Computed values

According to r2SCAN+rVV10, the Ni(111)/Mg-terminated KMgF3(001) interface has an interlayer distance at the interface of 2.39 Å.
According to r2SCAN meta-GGA, La2Cu4Sn3Ge (P-4m2, No. 115) has an average Bader charge of La of 1.52 e, an average Bader charge of Cu of -0.39 e, an average Bader charge of Sn of -0.34 e and an average Bader charge of Ge of -0.48 e.
At the r2SCAN meta-GGA level, BiRhF6 (R-3) shows a frequency of the highest polar LO mode of 581 cm-1.
At the DFT (PBEsol) level, the point defect V(C)^{0} (next to 4 Al) in Al4Ta2C5 (C2/m, No. 12) (simulation box of 33 atoms) shows a DOS near EF (about ±0.4 eV) of 0.138 states/eV per atom.
At the r2SCAN meta-GGA level, wöhlerite (Na2Ca4ZrNbSi4O17F) shows an electron effective mass for density of states calculations of 20 m0, a NC (300 K) of 2.2e+21 cm⁻³, a splitting between the lowest and second-lowest conduction bands of 0.00 eV, a hole effective mass of 12 m0, a density of states effective mass of holes of 7.9 m0 and a hole effective density of states (Nv) at room temperature of 5.6e+20 cm⁻³.
At the r2SCAN meta-GGA level, SiSn (Pmm2, No. 25) shows a minimum optical phonon frequency ω_min at the Γ point (imaginary modes negative) of 67.94 cm-1, a mean κ_lat (T = 300 K) of 33.40 W m-1 K-1 and an average κL at room temperature (isotopically pure) of 37.14 W m-1 K-1.
At the r2SCAN+rVV10 level, La4AlTe3 (P2/c, No. 13) shows a mean Bader basin volume V_Bader of La of 25.5 Å³, a mean Bader basin volume V_Bader of Al of 39.8 Å³ and a mean Bader basin volume V_Bader of Te of 42.9 Å³.
According to r2SCAN with HSE06 band edges, the point defect K(Ba) in BaSi2O2N2 (Pbcn, No. 60) (in the growth environment that most promotes this defect) (remark: further charges may be stable) has a defect formation energy of the 0 charge state for EF at the valence band edge of 2.04 eV and a defect formation energy of the -1 charge state for EF at the valence band edge of 2.82 eV.
According to r2SCAN meta-GGA, Na4NpO5 (I4/m, No. 87) (T = 300 K) has a median MFP of heat-carrying phonons of 53 nm, a median group velocity of heat-carrying phonons of 2.8 km/s and a κ-weighted median phonon relaxation time of 13 ps.
According to r2SCAN meta-GGA, TiNbC (P3m1, No. 156) has a titanium site moment of 0.19 Bohr magnetons and a niobium site moment of 0.10 Bohr magnetons.
At the r2SCAN+U and HSE06 level, BaCoO2 (P3121) (remark: signs depend on the cell's orientation) shows a piezo coefficient d11 of 9.8 pC/N and a piezo coefficient d14 of 4.0 pC/N.
At the r2SCAN meta-GGA level, double perovskite Sr2MgOsO6 shows a d(log moment)/d(log volume) of 0.04 and a bulk modulus (K) of 145 GPa.
According to r2SCAN meta-GGA, Sc2MnFeGe2C (Cm) has a number of 4s electrons per germanium atom in filled states of 1.4, an occupied Ge 4s band centre relative to EF of -9.26 eV, a number of 4p electrons per germanium atom in filled states of 3.2, an occupied Ge 4p band centre relative to EF of -3.34 eV, a number of 2p electrons per carbon atom in filled states of 3.5 and an occupied C 2p band centre relative to EF of -3.62 eV.
At the r2SCAN+rVV10 level, C6H10N8S2 (C2/c, No. 15) shows an electron band mass of 4.90 m0.
According to r2SCAN+U, Cu3Ni2RhO6 (C2/m) has a plasma energy ħω_p of 1.98 eV, an rms electron group velocity at EF of 2.01 ×10⁵ m/s, a product of resistivity and mean free path of 27.0 ×10⁻¹⁶ Ω m², a minimum unscreened plasma frequency of 1.76 eV, a highest plasma frequency ωp in any direction of 2.16 eV and a best-axis ρλ of 23.6 ×10⁻¹⁶ Ω m².
At the r2SCAN+rVV10 level, MgZn2F6 (P-31m, No. 162) shows a calculated bandgap energy of 5.3 eV.